Formula, Space group, Functional, Remark, Result
ScAlN2, "P4/mmm, tetragonal", DFT-PBEsol, -, unit-cell volume 39.68 Å³; number of formula units Z 1
Ti2ZrSnO8, I-4, SevenNet-l3i5 (machine-learned potential), -, unit-cell volume (24 atoms) 265.2 Å³; volume per atom 11.05 Å³
hexagonal Ti3Sn, -, DFT-r2SCAN, -, unit-cell volume (Z = 2) 142.8 Å³
Pt2PdNiSi4, "Pm, monoclinic", MACE-MPA-0 (machine-learned potential), -, unit-cell volume 115.2 Å³; number of formula units Z 1
rock-salt VN, Fm-3m, DFT-PBE, -, unit-cell volume (8 atoms) 69.73 Å³; volume per atom 8.716 Å³
Ga3AlO6, "Cm, monoclinic", GFN1-xTB (tight binding), -, unit-cell volume 221.1 Å³; number of formula units Z 2
Ni2ZrTe3, "C2/m, monoclinic", DFT-r2SCAN, -, unit-cell volume 575.8 Å³; number of atoms in the cell 24
Sr2ZnNi3Si4N2, C222, DFT-r2SCAN, -, unit-cell volume (Z = 2) 359.6 Å³
Ba2NbO4, I4/mmm, r2SCAN+rVV10, -, unit-cell volume (Z = 2) 222.9 Å³; volume per atom 15.92 Å³
Ra3AsI3, R3c, r2SCAN+rVV10, -, unit-cell volume (hexagonal axes) 1803 Å³; number of formula units Z 6; volume per atom 42.94 Å³
Mg5In4Ga2O8(PO4)4, C2/m, r2SCAN+rVV10, -, unit-cell volume (78 atoms) 844.7 Å³; volume per atom 10.83 Å³
LuMnAsTe, P4/nmm, r2SCAN+rVV10, -, unit-cell volume 209.1 Å³; number of atoms in the cell 8
KGaGeO4, I-4, CHGNet 0.3.0 (machine-learned potential), -, unit-cell volume (Z = 6) 720.0 Å³
PbCu2O2, "C2/c, monoclinic", DFT-HSE06, -, unit-cell volume (20 atoms) 310.6 Å³
V5MnRu4, "P4/mmm, tetragonal", DFT-r2SCAN, -, unit-cell volume (10 atoms) 129.8 Å³
Ga3BSe6, "P31m, trigonal", r2SCAN+rVV10, -, unit-cell volume 246.6 Å³; number of formula units Z 1
Be4Te3Se, "Amm2, orthorhombic", SCAN+rVV10, -, unit-cell volume 351.6 Å³; number of formula units Z 2
CsTi3Bi4Se, "P6/mmm, hexagonal", r2SCAN+rVV10, -, unit-cell volume (9 atoms) 264.7 Å³
CuAu-ordered Ga2PAs, -, DFT (LDA), -, unit-cell volume 83.06 Å³; number of atoms in the cell 4; volume per atom 20.76 Å³
SnS3, P4/mmm, DFT-PBEsol, -, unit-cell volume 79.66 Å³; number of atoms in the cell 4
CrVTe4, "P-6m2, hexagonal", rev-vdW-DF2, -, unit-cell volume 145.9 Å³; number of atoms in the cell 6
YCo3C, "Pm-3m, cubic", DFT-r2SCAN, -, unit-cell volume 61.80 Å³; number of atoms in the cell 5; volume per atom 12.36 Å³
LuMn2Si2, I4/mmm, DFT-HSE06, doubtful, unit-cell volume 173.6 Å³; number of formula units Z 2
Zn2NF, "I4_1/amd, tetragonal", DFT (LDA), -, unit-cell volume 171.4 Å³; number of formula units Z 4
Re2NiIr3, "P-62m, hexagonal", DFT-r2SCAN, -, unit-cell volume (6 atoms) 82.26 Å³
TlScSnS3, "Cmcm, orthorhombic", r2SCAN+rVV10, -, unit-cell volume 639.1 Å³; number of formula units Z 4
WIr8Pb, "I4/mmm, tetragonal", DFT-r2SCAN, -, unit-cell volume (40 atoms) 658.4 Å³; volume per atom 16.46 Å³
B2Al2PAs3, "Cm, monoclinic", DFT (LDA), -, unit-cell volume 273.3 Å³; number of formula units Z 2
Ti14SnV8CH3Se42, "R3, rhombohedral", r2SCAN+rVV10, -, "unit-cell volume (hexagonal axes, 207 atoms) 4726 Å³; volume per atom 22.83 Å³"
ScAlO3, "R3c, rhombohedral", vdW-DF3-opt2, -, "unit-cell volume (hexagonal axes, 30 atoms) 296.5 Å³"
Sn2Sb2Te5, "P-3m1, trigonal", DFT (LDA), -, unit-cell volume 274.8 Å³; number of atoms in the cell 9
MgAl2O4 spinel, Fd-3m, rigid-ion Morse (force field), -, unit-cell volume 525.9 Å³; number of atoms in the cell 56